Calculated properties

crystal & space group & functional & remark & unit cell volume (16 atoms) [Å³] & volume per atom [Å³] \\
\hline
AtF3 & Cmcm & PET-MAD-S 1.6+D3(BJ) (machine-learned potential) & doubtful: it relaxed to a cell whose proportions differ from the given one's by over 8% & 265.0 & 16.56 \\